formula	space group	system	functional	result
NaInCr$_2$O$_8$	C2/m, monoclinic	cell parameters taken from NaGaCr$_2$O$_8$	B3PW91	calculated minimum vertical band gap 4.248 eV
cubic distrontium silicide	-	-0.8% biaxial strain parallel to (001)	HSEsol	calculated minimum vertical band gap 0.666 eV
C$_8$H$_7$NO$_2$	P2$_1$, monoclinic	-	HISS	calculated minimum vertical band gap 3.911 eV
Cu$_2$ZnCdGa$_2$S$_6$	P1, triclinic	-	evGW0@PBEsol	calculated minimum vertical band gap 1.302 eV
Ti$_2$RuNiBi$_2$	I$\bar{4}$2d, tetragonal	-	HSE	calculated minimum vertical band gap 0.853 eV; harmonic mean of the directional hole effective masses 0.610 m_e
W$_4$Se$_5$S$_3$	Cm, monoclinic	-	r²SCAN+D3(BJ)	calculated minimum vertical band gap 1.528 eV
K$_2$TeSe$_3$	P2$_1$/c, monoclinic	-	HSE	calculated minimum vertical band gap 2.789 eV
InAl$_2$B$_2$N$_5$	Imm2, orthorhombic	+3% strain along the [001] axis, no transverse cell relaxation	SOGGA11	calculated minimum vertical band gap 2.148 eV